DFT results

chalcopyrite copper aluminum disulfide by B3LYP → enthalpy of formation -1.11 eV/atom
brookite TiO2 (Pbca), +4.5% shear strain between [010] and [001] by GFN1-xTB (tight binding) → directionally averaged hole effective mass (harmonic mean) 3.516 m_0, strain energy 3.722 meV atom⁻¹, shear component of the stress tensor 2.767 GPa; vs experimental value: unstrained TiO2 (anatase, I41/amd): hole mass = 0.8 m_e (298 K)
AuGa/InP(110) metal-semiconductor junction by DFT-r2SCAN → specific interfacial energy 0.65 J/m2
La3YO (Pm-3m) by r2SCAN+rVV10 → DOS(E_F) 0.72 per eV per atom
NaScSi2O6 (C2/c) by DFT-HSE06 → calculated smallest direct gap 7.21 eV, ρ 3.19 g/cm3, energy above the convex hull of competing phases -25 meV atom⁻¹
Au2InSb (P-1) by PET-OMat-S (machine-learned potential) → bulk elastic modulus 66 GPa
SrBiF6 (R-3m) by r2SCAN+rVV10 → spontaneous magnetization 0.086 T, spin polarization of the density of states at the Fermi level 36 %
P-43m Cu3NbS4(110)/R-3c TeO3(01-12) stack by r2SCAN+rVV10 → shortest nearest-neighbor distance across the interface 1.81 Å
La2Pt3AgAs4 (P-4m2) by DFT-r2SCAN → EFG V_zz (La) 2.40 ×10²¹ V/m², EFG asymmetry parameter η at the La site 0.63, La quadrupolar coupling constant C_Q (absolute value) 12.0 MHz, highest zero-field quadrupole resonance frequency of the La nuclei 2.46 MHz, EFG V_zz (Ag) 0.03 ×10²¹ V/m²
Zn3Mn2O7 (Cmc21) by r2SCAN+U → depth of the opposite-spin VBM below the overall VBM 0.08 eV, E_CBM(opposite spin) − E_CBM 1.54 eV
Cu2O (cuprous oxide) (I41/amd), for T = 300 K by DFT-r2SCAN → 50% thermal conductivity accumulation frequency 96 cm-1, 90% thermal conductivity accumulation frequency 284 cm-1
InMnF3 (Ama2), (100) slab, 8.1 Å slab by DFT-HSE06 (remark: not the ground state) → magnetic moment 1.00 Bohr magnetons per atom
KTi2V3O12 (R-3c) by DFT-r2SCAN → EFG V_zz (K) -3.69 ×10²¹ V/m², EFG asymmetry parameter η at the K site 0.00, K quadrupolar coupling constant C_Q (absolute value) 5.38 MHz, highest zero-field quadrupole resonance frequency of the K nuclei 2.69 MHz, EFG V_zz (Ti) -0.50 ×10²¹ V/m², EFG asymmetry parameter η at the Ti site 0.00
Pd6AlSn (P4/mmm) by DFT-r2SCAN → Sn 5p orbital occupancy per atom 2.4, Sn 5p-band center vs. E_F (occupied states) -4.21 eV
CsRbV2N4 (F-43m), -1% uniaxial strain along [110] by DFT-HSE06 → ρ 4.490 g/cm3, average nearest-neighbor distance ⟨d_NN⟩ 2.182 Å, minimum distance from Cs to its nearest neighbors 3.394 Å, maximum first-shell Cs–neighbour separation r_max 3.576 Å, avg. transverse strain ε_T 0.318 %
ZrNi4In (F-43m), neutral Zr vacancy, Zr-rich by DFT-r2SCAN → unrelaxed E_form 3.47 eV
Hg2Zn3S3Te2 (R3m), on the lattice of Cd2Zn3S3Te2 by PET-MAD-S 1.6 (machine-learned potential) (remark: without LO-TO splitting) → ω_max(Γ) 323 cm-1
KBiW2O8 (potassium bismuth tungstate) (I-4), in the AgBiW2O8 lattice by DFT-r2SCAN → lowest q = 0 optical phonon frequency ν_opt (minus sign if imaginary) 51.24 cm-1, mean electronic dielectric constant ε_∞ 4.488, zero-frequency electronic refractive index (directional average) 2.118, extraordinary minus ordinary refractive index -0.058
TiNbSe4 (P2/m) by rVV10 → lowest q = 0 optical phonon frequency ν_opt (minus sign if imaginary) 99.54 cm-1
Ba8IrPtAu2 (P2/m), (001) slab, terminated by a half-occupied layer of Au over 2 Ba by DFT-r2SCAN → surface relaxation Δz of the outer Au atoms (relative to the slab center, outward positive) -0.13 Å
ordered SnTe0.5Se0.5 (R3m) by r2SCAN+rVV10 → reflectivity (450 nm) 51 %, reflectivity (550 nm) 53 %, reflectivity (633 nm) 50 %, reflectivity (650 nm) 48 %
HoMn6Ge6 (P6/mmm) by DFT-r2SCAN → enthalpy of formation -0.29 eV/atom
MgCu2SiTe4 (I-42m), Ho substitutional on Cu by r2SCAN+rVV10 with HSE06 band edges (remark: further charges may be stable) → E_ZPL (hole capture, initial charge 0) 0.87 eV, structural relaxation energy after a defect of charge 0 captures a hole 0.32 eV, average vibrational quantum for hole capture by a center of charge 0 18 meV, Huang–Rhys factor S (lower bound, hole capture, q = 0) 17.2, classical activation energy for non-radiative capture of a hole by the defect with charge 0 0.25 eV, photoluminescence peak energy for radiative recombination of a valence-band hole with the defect in charge state 0 0.56 eV
CuPtAsS2 (Cmc21) by DFT-r2SCAN → As 4p orbital occupancy per atom 3.2, As 4p-band center vs. E_F (occupied states) -5.15 eV, S 3p orbital occupancy per atom 4.6, S 3p-band center vs. E_F (occupied states) -4.47 eV